Simulation summary

## ordered InTe0.5Se0.5 in No. 160
optB86b-vdW results
unit cell volume (hexagonal axes): 392.0 Å³
number of atoms in the cell: 12

## NbTe5 in No. 63
r2SCAN+rVV10 results
volume of the conventional unit cell: 773.8 Å³
number of formula units Z: 4